## Zr8PdPt7Sn2Ge2Si4 (space group Cm, no. 8)
r2SCAN results
electron band mass: 0.99 m0

## C16H38I2N4O2 (space group P-1, no. 2)
r2SCAN+rVV10 results
electron band mass: 23.00 m0

## KNCO (space group R3m, no. 160)
PBEsol results
electron band mass: 0.67 m0

## SnS2O6F2 (space group P21/c)
r2SCAN+rVV10 results
electron band mass: 1.30 m0